Calculated properties

Within PET-OMat-S (machine-learned potential), disilicon dinitride oxide (Si<sub>2</sub>N<sub>2</sub>O) in Cmc2<sub>1</sub> (+2% [100] uniaxial strain, lateral dimensions fixed) is found to have a lowest zone-center optical phonon frequency (negative if imaginary) of 176.0 cm⁻¹.
bismuth(III) oxyiodide (BiOI) in P4/nmm was studied in HSE06, where its formation energy per atom equals -0.93 eV atom⁻¹.